| Crystal | Space group | Case | Method | Remark | Result | measured |
|---|---|---|---|---|---|---|
| Pm-3m CsAu(110) covered by P6_3/mmc C(0001) | - | - | r2SCAN+rVV10 | - | shortest distance across 3.35 Å; interface dipole 0.387 eV | - |
| ordered Ga0.5Al0.5P | P-4m2, no. 115 | - | DFT (PBEsol) | - | volume 20 Å³/atom | - |
| AgInZrTe4 | Cm, no. 8 | - | r2SCAN+rVV10 | - | energy of formation -0.6 eV/atom | - |
| PbF3 | P2_1/m, no. 11 | (010)-oriented surface | r2SCAN+rVV10 | - | surface semilocal ionisation energy 8.78 eV; surface semilocal electron affinity 6.29 eV | - |
| KCeHg2Br8 | P-1 | - | r2SCAN+rVV10 | - | field gradient Vzz (K) 1.07 ×10²¹ V/m²; field gradient's asymmetry (K) 0.74; quadrupole coupling size (K) 1.56 MHz; highest NQR line (K) 0.845 MHz | - |
| ordered Hf0.75Ti0.25Se2 | P2/m, no. 10 | - | HSE06+D3 | - | lattice constant a 8.945 Å; lattice constant b 3.692 Å; lattice constant c 8.979 Å; density 6.806 g/cm³; mean distance to the nearest neighbour 2.612 Å; β of the conventional cell 90.83 ° | - |
| Y2Ni2Te | P-6m2 | -2% biaxial strain in the (0001) plane | v2-sregTM | - | density of states within about 0.2 eV of the Fermi level 1.106 states/eV per atom | - |
| AgRu7 | P4/mmm, no. 123 | - | OFR2 | - | volume 14 Å³/atom | - |
| YAgTeS | R-3m | - | r2SCAN+rVV10 | - | energy above hull 28 meV/atom; cohesive energy 4.64 eV/atom; density 5.83 g/cm³; formation energy with spin-orbit coupling -1.359 eV/atom | - |
| Na2C6O6S2Cl4·2H2O | P2_1/c, no. 14 | - | r2SCAN+rVV10 | - | energy above hull 229 meV/atom; cohesive energy 4.44 eV/atom; density 2.25 g/cm³ | - |
| P6_3/mmc BN(0001)/P6_3/mmc Na3Sb(0001) | - | - | r2SCAN+rVV10 with HSE06 band edges | - | valence offset (film less substrate) -4.16 eV; conduction offset (film less substrate) 0.47 eV | - |
| Er3Cu4Ge4 | Immm | - | DFT (r2SCAN) | - | interband ε2 (0.5 eV) 37; interband ε2 (0.75 eV) 22; interband ε2 (1 eV) 14; interband ε2 (1.25 eV) 14; interband ε2 (1.5 eV) 15; interband ε2 (2 eV) 18 | - |
| CuInAl4Se8 | C2, no. 5 | - | DFT (r2SCAN) | - | bulk over shear modulus 1.71; longitudinal sound speed 4.13 km/s; transverse sound speed 2.37 km/s; mean sound speed 2.63 km/s; Debye temperature 269 K; minimum lattice thermal conductivity 0.58 W/(m K) | - |
| Cd5S2Se2Te | Cm | (010) surface, 6.4 Å film | SCAN+rVV10 | doubtful: it includes the strain energy of another functional's geometry | surface energy 0.5 J/m2 | - |
| Ga0.25Al0.75P/Ga0.75In0.25P, coherently strained to (001)-oriented Ga0.75In0.25P | - | - | HSE06+SOC | - | electron barrier from the first layer into the second 0.501 eV; hole barrier from the first layer into the second -0.378 eV; theoretical first layer's gap 2.058 eV; theoretical second layer's gap 2.181 eV | - |
| K3H2F | P-3m1 | - | PET-MAD-S 1.6 (machine-learned potential) | - | lowest optical phonon at the zone centre (negative if imaginary) 81.19 cm⁻¹ | - |
| AuSb3 | R-3m, no. 166 | - | r2SCAN+rVV10, harmonic | - | lowest optical phonon at Γ (negative if imaginary) by r2SCAN 89 cm⁻¹; highest phonon at Γ without the LO shift by r2SCAN 131 cm⁻¹; lowest phonon among the waves that double the cell (negative if imaginary) by r2SCAN 39 cm⁻¹; most imaginary phonon (negative, or 0 if there is none) by r2SCAN 0 cm⁻¹; top of the phonon spectrum by r2SCAN 133 cm⁻¹; mean phonon frequency by r2SCAN 91 cm⁻¹ | - |
| Cu3SbSe4 | P-43m, no. 215 | 121Sb Mössbauer spectrum | DFT (r2SCAN) | - | isomer shift against InSb (Sb) -2.83 mm/s; quadrupole coupling (Sb) 0.00 mm/s | - |
| Ti4MoGeSi2 | Imm2, no. 44 | +2.4% biaxial (001) strain at constant perpendicular cell length | DFT (PBEsol) | - | density of states within about 0.2 eV of the Fermi level 0.648 states/eV per atom; energy relative to the unstrained cell 16.18 meV/atom; mean in-plane stress, positive in tension 6.939 GPa | - |
| MoCoGa | I4mm, no. 107 | - | DFT (r2SCAN) | - | interband ε2 (0.5 eV) 32; interband ε2 (0.75 eV) 26; interband ε2 (1 eV) 27; interband ε2 (1.25 eV) 29; interband ε2 (1.5 eV) 38; interband ε2 (2 eV) 30 | - |
| LiCuHfBr6 | R3, no. 146 | sheared by +0.75% between the [1-100] and [0001] axes | DD-PBE0 | - | theoretical band gap 4.0 eV | - |
| BaSr2CuF8 | P-1 | at 300 K | DFT (r2SCAN) | - | frequency below which heat is carried (50%) 43 cm-1; frequency below which heat is carried (90%) 167 cm-1 | - |
| La2Rh6P | Fm-3m, no. 225 | - | DFT (r2SCAN) | - | energy of formation -0.8 eV/atom | - |
| CaPdPtGe2 | P4/nmm, no. 129 | - | DFT (r2SCAN) | - | mean Bader basin volume (Ca) 13.8 Å³; mean Bader basin volume (Pd) 20.8 Å³; mean Bader basin volume (Pt) 25.3 Å³; mean Bader basin volume (Ge) 17.1 Å³ | - |
| ZnGa4As4S | R3m, no. 160 | point defect S_{As}, Wyckoff site 3a, x = 0, y = 0, z = 0.95 | r2SCAN with HSE06 band edges | - | transition level above valence band (+1/0) 1.42 eV; transition level below conduction band (+1/0) 0.01 eV | - |
| TiMo2S3Se3 | Cm, no. 8 | sheet, 2-layer stack | r2SCAN+rVV10 | doubtful | surface electron affinity 5.7 eV | - |
| Ti6ZnAl5 | Cmmm | - | DFT (r2SCAN) | - | energy of formation -0.4 eV/atom | - |
| LaYAu2Ge2 | P3m1 | - | DFT (r2SCAN) | - | energy of formation -1.0 eV/atom | - |
| L12 Ni3Ga | - | - | DFT (r2SCAN) | - | unscreened plasma energy of free electrons 4.26 eV; lowest plasmon 17.91 eV; plasmonic quality −ε1/ε2 at 633 nm 0.50; sunlight absorbed by an opaque piece 33 %; daylight through a 10 nm film 19 %; mean interband ε2 from 800 to 2500 nm 55 | - |
| Ti3InN | Pm-3m | - | DFT (PBEsol) | - | lowest optical phonon at the zone centre (negative if imaginary) 171.1 cm⁻¹ | - |
| δ-yttrium dihydride | - | - | DFT (PBEsol) | - | energy of formation -0.8 eV/atom | formation enthalpy -0.7663 eV/atom (cubic, 298 K) |
| Ag2BeGeO4 | I-4 | electrons | HSE06+SOC | - | Seebeck coefficient at 900 K (doping 1e+18 per cm³) -502 μV/K; Seebeck coefficient at 900 K (doping 1e+19 per cm³) -307 μV/K; Seebeck coefficient at 900 K (doping 1e+20 per cm³) -132 μV/K | - |